wurtzite BeO, fluorine substituting for oxygen (F(O))
functional: PBE0
remark: some electrons of F_O(-3) may be the host's own
metastable (2−/3−) thermodynamic transition level above the valence band edge: 8.79 eV

orthorhombic CuAsS2 [Pnma]
functional: r2SCAN+rVV10
formation enthalpy: -0.2 eV per atom

chalcopyrite CdSnAs2 [I-42d], Mo substituting for Sn, 1 in 8
functional: PBEsol+DMFT
maximum long-time d-shell magnetic moment in the paramagnetic phase: 1.666 μ_B
maximum equal-time d-shell moment: 2.286 μ_B

orthorhombic Pd5Ni4 [Immm]
functional: EV93
magnetic moment: 0.5 μB/atom

tetragonal Sr2Pt4SbAs3 [P-4m2]
functional: r²SCAN
mean Bader atomic volume of strontium: 18.1 Å³
mean Bader atomic volume of platinum: 23.5 Å³
mean Bader atomic volume of antimony: 21.4 Å³
mean Bader atomic volume of arsenic: 19.0 Å³

monoclinic CsCeF5 (010) surface [P21/c], outermost layer 2 Cs, subsurface 4 F
functional: r²SCAN
surface formation energy: 0.3 J/m^2

orthorhombic LuMo2O6 [Pna21]
functional: r2SCAN+U
G-modulus: 82 GPa
modulus of elasticity in tension: 215 GPa

monoclinic C18H14Cl2CoN2 [P2/c]
functional: r2SCAN+rVV10
electric field gradient V_zz at N: -5.49 ×10²¹ V/m²
EFG asymmetry parameter η at the N site: 0.09
magnitude of e²qQ/h at the N site: 2.71 MHz
highest pure quadrupole resonance frequency of nitrogen: 2.09 MHz
electric field gradient V_zz at Co: 4.42 ×10²¹ V/m²
EFG asymmetry parameter η at the Co site: 0.99